According to r2SCAN with spin–orbit coupling, CsCl-type HfRu (remark: The undoped crystal's own electrons and holes change the coefficient by 10 μV/K or more up to 10²¹ per cm³ at 300 K, up to 10²¹ at 600 K and up to 10²¹ at 900 K, and the second set's often at heavier doping and lower temperature too. Those values hang on the overlap, and on giving electrons and holes the same relaxation time) has an intrinsic Seebeck coefficient at 300 K with DOS scattering of 4 μV/K, an intrinsic Seebeck coefficient at 600 K with DOS scattering of 11 μV/K and an intrinsic Seebeck coefficient at 900 K with DOS scattering of 19 μV/K.
At the r2SCAN meta-GGA level, MnFeCo2Ni2GaGe (P-4m2) shows a ΔE vs. competing phases of 38 meV atom⁻¹, a cohesive energy per atom of 4.44 eV per atom and a density of states at the Fermi level of 0.45 per eV per atom.
At the r2SCAN meta-GGA level, the Ru-Pd-Al compound Ru3PdAl4 (Pmmm) shows a shear modulus G of 118 GPa, a Young's modulus of 298 GPa, a ν of 0.26, a calculated density of 8.01 g/cm^3, a B of 209 GPa and an A^U of 0.02.
At the r2SCAN+U+rVV10 level, Rb2CoCl5 (P2/m) shows a volume per atom of 28.5 A^3/atom.
At the r2SCAN meta-GGA level, TiPdAg2 (P4mm) shows an avg. Bader vol. (Ti) of 11.2 Å³, an avg. Bader vol. (Pd) of 18.6 Å³ and an avg. Bader vol. (Ag) of 18.1 Å³.
According to r2SCAN+U, ZnNiMoO(PO4)2 (Pnma) has an electron effective mass for density of states calculations of 7.8 m_e, a 300 K effective density of conduction-band states NC of 5.5e+20 cm^-3, an energy separation to the next conduction band of the same spin of 0.00 eV, an energy separation to the opposite-spin conduction band minimum of 0.61 eV, a hole mass of 2.5 m_e and a hole DOS mass mdh of 2.8 m_e.
According to HSE06 hybrid DFT, Ag6AtCl5 (C2/m) has a calculated minimum direct energy gap of 1.95 eV, a calculated band gap with SOC of 1.54 eV and a calculated Eg^dir (with SOC) of 1.64 eV.
At the r2SCAN+rVV10 with HSE06 band edges level, Pm-3m RbCaF3(100) on Ia-3 Lu2O3(100) shows a valence band offset ΔEv (positive if lower in Lu2O3) of -3.42 eV and a conduction band offset ΔEc (positive if lower in Lu2O3) of -0.421 eV.
At the r2SCAN meta-GGA level, yttrium oxyselenide (P-3m1) shows an E_f of -3.42 eV per atom.
According to r2SCAN+rVV10, C15H14ClCuN3O6 (P-1) has a C–C nearest-neighbor distance of 1.37 angstrom, a minimum C–Cl interatomic distance of 1.74 angstrom and a minimum N–Cu interatomic distance of 1.92 angstrom.
According to r2SCAN meta-GGA, Ca2Pt2Sb (calcium platinum antimonide) (C2/c) has an electric field gradient Vzz at Ca of 2.14 ×10²¹ V/m², an EFG asymmetry parameter η at the Ca site of 0.91, a Ca quadrupolar coupling magnitude of 2.11 MHz, a highest zero-field quadrupole resonance frequency of the Ca nuclei of 0.411 MHz, an electric field gradient Vzz at Sb of 10.1 ×10²¹ V/m² and an EFG asymmetry parameter η at the Sb site of 0.72.
According to r2SCAN meta-GGA, the (10-11) surface of MnCu4In (P63mc) (ending in MnCu over Cu) has an E_vac − EF of 4.29 eV.
According to r2SCAN meta-GGA, hexagonal delafossite copper scandium oxide has a thermal-conductivity-weighted median phonon mean free path at 300 K from r2SCAN BTE calculations of 109.2 nm and a r2SCAN BTE 4ph share of heat-carrying phonon scattering at T = 300 K of 11.7 %.
At the r2SCAN+rVV10 with HSE06 band edges level, a substitutional Tb impurity at the Rb site in RbTi2Br9 (rubidium titanium bromide) (P2/c) (remark: further charges may be stable) shows a no-phonon line energy for electron trapping by the defect in charge state +2 of 1.45 eV, a relaxation energy E_rel (electron capture, initial charge +2) of 0.31 eV, an avg. phonon energy (e⁻ capture at q = +2) of 23 meV, a Huang–Rhys factor (lower bound) for electron capture in the +2 charge state of 13.6, a classical energy barrier to non-radiative electron capture by the defect in charge state +2 of 1.06 eV and a vertical emission energy for radiative electron capture by the +2 state of 1.14 eV.
At the r2SCAN meta-GGA level, Sn2Si3Ge3 (Pm) shows a near-Fermi-level density of states (DOS, window half-width ≈ 0.4 eV) of 0.039 states/eV per atom, a highest Γ-point phonon frequency of the simulation cell of 382.0 cm⁻¹ and a mixing enthalpy with respect to R3m SnGe3 and R3m SnSi3 of 18.73 meV atom⁻¹.
According to r2SCAN meta-GGA, Zn2Si2SbAs3 (C2) has a normalized first moment of the occupied Sb 5p projected density of states about the VBM of -2.69 eV, an As 4s electron count per atom (filled states) of 1.6, a normalized first moment of the occupied As 4s projected density of states about the VBM of -11.22 eV, an As 4p electron count per atom (filled states) of 4.0 and a normalized first moment of the occupied As 4p projected density of states about the VBM of -3.26 eV.
According to r2SCAN meta-GGA, a neutral vacancy on the K sublattice in potassium monosilicide (P-43n) (site 8e at 0.17 0.17 0.17, K-rich) has an unrelaxed E_form of 1.77 eV and a variation of the total magnetic moment of 0.9 μ_B.
According to r2SCAN meta-GGA, La2CuInS5 (lanthanum copper indium sulfide) (Cmc21) has an electron effective mass for density of states calculations of 0.36 m_e, a 300 K effective density of conduction-band states NC of 5.5e+18 cm^-3, an E_CB2 − E_CB1 of 0.38 eV, a hole mass of 0.90 m_e, a hole DOS mass mdh of 1.6 m_e and an effective density of states in the valence band at 300 K of 5.1e+19 cm^-3.
At the r2SCAN with spin–orbit coupling level, n-type carriers in InAlS3 (indium aluminum sulfide) (Cmc21) shows a Seebeck coefficient at 300 K and a carrier concentration of 1e+18 cm⁻³ of -374 μV/K, a Seebeck coefficient at 300 K and a carrier concentration of 1e+19 cm⁻³ of -191 μV/K, a Seebeck coefficient at 300 K and a carrier concentration of 1e+20 cm⁻³ of -94 μV/K and a Seebeck coefficient at 300 K and a carrier concentration of 1e+21 cm⁻³ of -60 μV/K.
According to r2SCAN meta-GGA, a (100)-oriented surface of La2Si3O9 (C2/m) (O termination above LaO, from the bulk band edges) has a valence band maximum below the vacuum level of 6.40 eV.
According to r2SCAN+U shifted to the HSE06 gap, FeCrV4O12 (C2) has a long-wavelength index of refraction of 2.21, an electronic part of the relative permittivity (εel) of 4.90, a real part of the complex refractive index at 589 nm of 2.39, a Δn(λ → ∞) of 0.081, a double refraction for 589 nm light of 0.112 and a direct absorption edge (α = 1 μm⁻¹) of 2.46 eV.
According to PBEsol+SOC, the Np-Al compound NpAl2 (P6/mmm) has a near-Fermi-level density of states (DOS, window half-width ≈ 0.4 eV) of 1.380 states/eV per atom, a highest spin magnetic moment among all atomic sites of 2.968 μ_B and a maximum absolute m_orb over all atomic sites of 2.403 μ_B. Experiment gives NpAl2 (cubic Laves phase (MgCu2 type), Fd-3m) an ordered moment of 1.5 μB (for Np, neutron diffraction or Mössbauer).
According to r2SCAN meta-GGA, the Yb-Au compound YbAu2 (I4/mmm) has a C11 of 108 GPa, a C12 of 71.1 GPa, a C13 of 68.5 GPa, a C33 of 166 GPa, a C44 of 25.7 GPa and a C66 of 58.3 GPa.
According to HSE06+D3, AgIn3As2S2 (P-4m2) has a magnetization M of 0.00 μB/atom.
According to r2SCAN meta-GGA, IrOF4 (P-3c1) has a calculated minimum direct energy gap of 0.70 eV.
At the r2SCAN meta-GGA level, Lu2Ni2In (P4/mbm) shows a real part of the relative permittivity at 633 nm of -3.3 and an imaginary part of the dielectric constant at a wavelength of 633 nm of 17.
According to OFR2, Ti2Nb2CN3 (P4mm) has a near-Fermi-level density of states (DOS, window half-width ≈ 0.2 eV) of 0.422 states/eV per atom.
According to r2SCAN meta-GGA, Mg4CdIn3 (P4/mmm) has a product of resistivity and electron mean free path along the least favourable axis of 10.3 ×10⁻¹⁶ Ω m².
At the HSE06 hybrid DFT level, SmNbN2 (samarium niobium nitride) (Pnma) (remark: 4f levels left out) shows a calculated band gap of 0.00 eV.
At the r2SCAN+rVV10 level, Ta(O2)F5 (Imm2) shows a volume per atom of 15.2 A^3/atom.
According to r2SCAN+rVV10, the 237Np Mössbauer spectrum of K2NpS3 (potassium neptunium sulfide) (C2/m) has a Np Mössbauer isomer shift with respect to NpAl2 of -3 mm/s.
At the rVV10 level, hexagonal mercury oxide (+4.5% biaxial strain in the (11-20) plane) shows a lowest optical phonon frequency at Γ (imaginary shown as negative) of 31.39 cm⁻¹.